LiLa$_{3}$GeS$_{7}$ in P6$_{3}$, #173 by r2SCAN + SOC -> Δ$_{SO}$ 0.14 eV, magnitude of the valence-band spin splitting 0.00 meV, VB spin-splitting coefficient α 0.06 eV Å, energy separation of the spin-split conduction bands 0.00 meV